Rb2CuHCl6 (I4/mmm) | r2SCAN+rVV10 | electron density-of-states effective mass: 3.9 m_e | N_C (300 K): 1.9e+20 cm^-3 | effective mass of holes: 2.0 m_e | hole density-of-states effective mass: 7.4 m_e | effective valence band density of states (300 K): 5e+20 cm^-3 | ΔE(VB1–VB2): 0.00 eV
C2H3Cl3GaN (Pnma) | r2SCAN+rVV10 | electron density-of-states effective mass: 1.0 m_e | N_C (300 K): 2.6e+19 cm^-3 | energy distance from the lowest conduction band to the next: 0.07 eV | effective mass of holes: 3.7 m_e | hole density-of-states effective mass: 4.4 m_e | effective valence band density of states (300 K): 2.3e+20 cm^-3
Ba3In2O5Te (P4/mmm) | DFT (r2SCAN) | electron density-of-states effective mass: 0.21 m_e | N_C (300 K): 2.4e+18 cm^-3 | energy distance from the lowest conduction band to the next: 1.71 eV | effective mass of holes: 0.82 m_e | hole density-of-states effective mass: 5.2 m_e | effective valence band density of states (300 K): 3e+20 cm^-3